Computed values

| Formula | Space group | Case | Method | Result |
|---|---|---|---|---|
| Ni₄Al₃ | I4/mmm | - | r²SCAN | density of states within about 0.2 eV of the Fermi level 0.587 states/eV per atom |
| TiFeNiSi₂ | I4̄m2 | - | r²SCAN | density of states within about 0.2 eV of the Fermi level 0.577 states/eV per atom |
| CaFe₃O₄ | Pm3̄m | 120° spin configuration | LDA | density of states within about 0.2 eV of the Fermi level 0.930 states/eV per atom; largest spin moment on one atom 3.288 μB; energy relative to the parallel start 151.1 meV per Fe atom |
| Ti₂Ag | I4/mmm | [001] axis strained uniaxially by -2.25% | LDA | density of states within about 0.2 eV of the Fermi level 0.649 states/eV per atom; mean Fermi velocity 3.386 10⁵ m/s |